Computed values

PBEsol on HSE06 bands run on GeSi3 (P-4m2, tetragonal), conduction-band electrons finished: conductivity mass at 300 K (a) = 0.54 m_e, conductivity mass at 300 K (c) = 0.23 m_e
PBEsol on HSE06 bands + spin-orbit coupling run on GeS2 (I-42d, tetragonal), conduction-band electrons finished: conductivity mass at 300 K (a) = 1.4 m_e, conductivity mass at 300 K (c) = 0.73 m_e
PBEsol on HSE06 bands run on HfSiO4 (I41/amd, tetragonal), p-type transport (remark: Along at least one direction, the mobility isn't converged; The power factor isn't converged with the carriers' mesh of wavevectors) finished: conductivity mass at 300 K (a) = 1.8 m_e, conductivity mass at 300 K (c) = 6.1 m_e
PBEsol on HSE06 bands + spin-orbit coupling run on chalcopyrite CuBS2, p-type transport (remark: The power factor isn't converged with the carriers' mesh of wavevectors) finished: conductivity mass at 300 K (a) = 0.91 m_e, conductivity mass at 300 K (c) = 0.73 m_e
PBEsol on HSE06 bands + spin-orbit coupling run on chalcopyrite-type CuPN2, conduction-band electrons finished: conductivity mass at 300 K (a) = 0.35 m_e, conductivity mass at 300 K (c) = 0.51 m_e